Calculated properties

[r2SCAN] periclase (MgO): strongest Raman line efficiency = 0 ×10⁻⁹ per cm per sr, total Raman efficiency = 0 ×10⁻⁹ per cm per sr, mean electronic permittivity = 3.00 [observed: electronic permittivity = 2.95 (table mostly at 300 K)]
[LDA] tetragonal Sr₄WSnO₈ in No. 123, +1.5% uniaxial strain along [100]: density of states within about 0.4 eV of the Fermi level = 0.213 states/eV per atom
[r²SCAN + SOC] Pb4SeBr6 in Imm2, electrons: Seebeck coefficient at 900 K (doping 1e+18 per cm³) = -631 μV/K, Seebeck coefficient at 900 K (doping 1e+19 per cm³) = -433 μV/K, Seebeck coefficient at 900 K (doping 1e+20 per cm³) = -243 μV/K, Seebeck coefficient at 900 K (doping 1e+21 per cm³) = -77 μV/K
[r²SCAN + SOC] triclinic ZnGaAlTe₃Se in No. 1: undoped Seebeck coefficient with scattering by density of states (900 K) = -430 μV/K